First-principles data

compound & symmetry & functional & remark & net magnetic moment [μB per formula unit] \\
\hline
tetragonal Co$_{2}$Pt$_{4}$AuCu & P4mm & LDA (VWN) & - & 4.82 \\
CoPd4Zn3 & I4/mmm & r²SCAN & the magnetic order is undecided & 2.25 \\